Compound & Symmetry & Functional & Remark & Depth of the n-type pinning level below E$_C$ [eV] \\
\hline
lanthanum silver oxysulfide & No. 129 & r²SCAN with HSE06 band edges & The perfect crystal gains by a distortion that a defect or a carrier set off in another calculation, so it is probably unstable at 0 K, and these numbers are for the undistorted form & 1.28 \\